SrCaNi2As2 (P-3m1, No. 164) was studied in DFT-r2SCAN, where its product of resistivity and electron mean free path along the least favourable axis equals 186 ×10⁻¹⁶ Ω m² and its current spin polarisation P equals -10 %.
Within r2SCAN+U, Mg6ZnMnO8 (P4/mmm) is found to have a m_h* (ab plane) of 2.0 m0 and an effective mass of holes in the c direction of 4.5 m0.
Ac2SiI2 (R-3m, No. 166) (temperature: 300 K) was studied in r2SCAN+rVV10, where its median group velocity of heat-carrying phonons along the direction of highest thermal conductivity equals 1.2 km s⁻¹ and its median lifetime of heat-carrying phonons along the direction of highest thermal conductivity equals 24 ps.
Ag2Ga2Te3S (C2, No. 5) was studied in HSE06 + spin-orbit coupling, where its intrinsic Seebeck coefficient at 900 K with DOS scattering equals -738 μV K⁻¹.
YBiOS2 (P4/nmm, No. 129) was studied in r2SCAN+rVV10 and r2SCAN, where its α_e equals 0.787, its stabilisation energy of the electron polaron equals 25 meV, its polaron mass for electrons equals 0.21 m0, its hole Fröhlich coupling constant equals 0.782, its hole polaron binding energy equals 25 meV and its effective mass of the hole polaron equals 0.19 m0.
Pd3Sb2(010) (Ibam, No. 72) (16.3 Å thick film) was studied in DFT-PBEsol, where its density of states within about 0.2 eV of the Fermi energy equals 0.411 states/eV per atom.
Within r2SCAN with HSE06 band edges, O vacancy in orthorhombic-I ZrO2 (Pbca) (site 8c at 0.13 0.71 0.37) (remark: further charges may be stable) is found to have an E_ZPL (hole capture, initial charge +1) of 3.65 eV, a lattice relaxation energy for hole capture by the +1 charge state of 1.06 eV, an avg. phonon energy (h⁺ capture at q = +1) of 51 meV, a lower limit of the Huang-Rhys parameter for hole capture at q = +1 of 20.6, a classical barrier height E_b for nonradiative h⁺ capture at q = +1 of 1.58 eV and an emission peak energy for radiative hole capture in charge state +1 of 2.59 eV.
AgIn3P2Se2 (P-4m2, No. 115) was studied in DFT-r2SCAN, where its valence band edge slope dE_v/dT at 300 K with fixed lattice parameters equals -0.05 meV/K, its shift of the valence band top due to zero-point vibrations in a fixed cell equals 18 meV and its valence band edge shift at 300 K (fixed lattice) equals -3 meV.